[r²SCAN+rVV10] triclinic C6H9N5Pd (P-1): energy above the hull (EAH) = 143 meV per atom, cohesive energy per atom = 4.64 eV per atom, crystal density = 2.14 g/cc